DFT results

hexagonal CdTe in P6$_{3}$mc by mBJ → hole mass (harmonic mean over directions) 0.358 m_e; vs measured: CdTe (zincblende, F-43m): hole mass 0.66 m_e (77 K)
Ca(SCN)$_{2}$ in Immm by r²SCAN+rVV10 → lowest optical vibration at Γ -26 cm⁻¹, highest vibration at Γ, with the longitudinal shift 2146 cm⁻¹
Cs$_{2}$InCrCl$_{6}$ in Fm$\bar{3}$m, element: Cr by r²SCAN+U+V (U and V by linear response) → largest moment of an atom by r2SCAN+U+V 3.00 μB
brownmillerite Ca$_{2}$Al$_{2}$O$_{5}$ by DD-r²SCANH → excess of the least direct gap over the band gap by DD-r2SCANH 0.00 eV